First-principles data

PbInTiBr6 [P1]
functional: r2SCAN+U+rVV10
Ti magnetic moment: 0.88 μ_B

Na2CaPuF8 [I-4m2]
functional: r²SCAN
Pu magnetic moment: 3.59 μ_B

RbCuGaF6 [C2]
functional: r2SCAN+U
Cu magnetic moment: 0.81 μ_B

TiTaFe2 [Fm-3m]
functional: r²SCAN
Ti magnetic moment: -0.64 μ_B
Ta magnetic moment: -0.39 μ_B
Fe magnetic moment: 1.40 μ_B

Na4Pu3HfS8 [R-3m]
functional: r²SCAN
Pu magnetic moment: 4.88 μ_B
Hf magnetic moment: 0.11 μ_B

SrLa2Rh [P6_3/mmc]
functional: r²SCAN
Sr magnetic moment: 0.06 μ_B
Rh magnetic moment: 0.03 μ_B

Sc2ZrZn5 [I4/mmm]
functional: r²SCAN
Sc magnetic moment: 0.16 μ_B

MnCo3Pt4 [Pmma]
functional: r²SCAN
Mn magnetic moment: 3.80 μ_B

AcMnPtO6 [P312]
functional: r²SCAN
Mn magnetic moment: 2.40 μ_B
Pt magnetic moment: -0.26 μ_B
O magnetic moment: -0.06 μ_B

AlCrNbO6 [P42nm]
functional: r2SCAN+U
Cr magnetic moment: 1.77 μ_B

Fe3Ni7Pd2 [C2/m]
functional: r²SCAN
Pd magnetic moment: 0.29 μ_B

Sr11Ca [P4/mmm]
functional: r²SCAN
Ca magnetic moment: 0.06 μ_B

Ti3FeRu4 [P4/mmm]
functional: r²SCAN
Fe magnetic moment: 3.42 μ_B

LaNi4Ag [F-43m]
functional: r²SCAN
La magnetic moment: -0.07 μ_B
Ni magnetic moment: 0.44 μ_B

MnRh2Cu [P4/mmm]
functional: r²SCAN
Mn magnetic moment: 3.61 μ_B
Rh magnetic moment: 0.18 μ_B
Cu magnetic moment: 0.14 μ_B

RbCuAsCl6 [C2]
functional: r2SCAN+U+rVV10
Cu magnetic moment: 0.63 μ_B

La4Sc [I4/mmm]
functional: r²SCAN
Sc magnetic moment: 0.77 μ_B

Fe6Rh5Pd [Immm]
functional: r²SCAN
Pd magnetic moment: 0.32 μ_B

RhPt2Ag [R-3m]
functional: r²SCAN
Rh magnetic moment: 0.67 μ_B
Pt magnetic moment: 0.18 μ_B

NiCu4 [R-3m]
functional: r²SCAN
Ni magnetic moment: 0.42 μ_B

Sc3NiSn2 [Pnma]
functional: r²SCAN
Ni magnetic moment: 0.11 μ_B

C16H24CoN6O12 [P-1]
functional: r2SCAN+rVV10
Co magnetic moment: 2.59 μ_B

C30H14CuF8O4 [P-1]
functional: r2SCAN+rVV10
Cu magnetic moment: 0.65 μ_B

Li2GdYF8 [I-4]
functional: r²SCAN
Gd magnetic moment: 6.87 μ_B